According to r²SCAN, Cd₂GeS₄(211) surface (I4̄2m) has an E_surf of 0.42 J m-2.